Compound & Symmetry & Functional & Result \\
\hline
NbSi4C5 & Imm2 & DFT (PBEsol) & formation enthalpy -0.04 eV per atom \\
tetragonal AgAlGeO$_4$ & I$\bar{4}$ & r2SCAN meta-GGA & 11 component of the elastic stiffness tensor in Voigt notation 116 GPa; 12 component of the elastic stiffness tensor in Voigt notation 56.9 GPa; 13 component of the elastic stiffness tensor in Voigt notation 66.7 GPa; 33 component of the elastic stiffness tensor in Voigt notation 94.9 GPa; 44 component of the elastic stiffness tensor in Voigt notation 30.1 GPa; 66 component of the elastic stiffness tensor in Voigt notation 30.6 GPa \\
monoclinic MgIn$_4$Ga & C2/m & r2SCAN meta-GGA & 44 component of the elastic stiffness tensor in Voigt notation 7.6 GPa; 55 component of the elastic stiffness tensor in Voigt notation 11.1 GPa; 66 component of the elastic stiffness tensor in Voigt notation 8.3 GPa; 15 component of the elastic stiffness tensor in Voigt notation -0.3 GPa; 25 component of the elastic stiffness tensor in Voigt notation 0.2 GPa; 35 component of the elastic stiffness tensor in Voigt notation -0.1 GPa \\
orthorhombic TaNb$_{12}$Bi$_3$ & Pmmm & r2SCAN meta-GGA & interband imaginary permittivity ε″ at 3 eV 20; interband imaginary permittivity ε″ at 5 eV 11 \\